Calculated properties

When trigonal AlLaMoO6 (space group P312, #149) is calculated with r2SCAN, the static relative permittivity is 43.2.
We ran DD-RSH-CAM on Se-site As in orthorhombic Ge4Se9 (space group Pca21, #29) (Wyckoff position 4a (0.15, 0.3, 0.09)) and found that its no-phonon line energy for hole trapping by the defect in charge state -1 is 1.83 eV, its E_rel (h⁺ capture at q = -1) is 0.31 eV, its mean phonon energy ħω for hole capture at q = -1 is 31 meV, its classical energy barrier for hole capture by multiphonon emission at charge -1 is 1.88 eV, its photoluminescence peak energy for radiative recombination of a valence-band hole with the defect in charge state -1 is 1.52 eV and its PL FWHM (300 K, hole capture, initial charge -1) is 0.31 eV.
When a-Si0.92B0.08O1.761N0.133 is calculated with r2SCAN with HSE06's shift (remark: a learned potential made the glass), the computed Tauc band gap is 7.367 eV and the real part of the refractive index at 633 nm is 1.488.
When tetragonal Cd2Cl7CsNa2 (space group I4/mmm, #139) is calculated with r2SCAN+rVV10, the conduction-band density-of-states effective mass is 0.58 m_0, the CB effective density of states at room temperature is 1.1e+19 cm⁻³, the energy difference between the first and second conduction bands is 1.26 eV, the effective mass of a hole (m*h) is 1.9 m_0, the density of states effective mass of holes is 6.1 m_0 and the effective density of states in the valence band at room temperature is 3.8e+20 cm⁻³.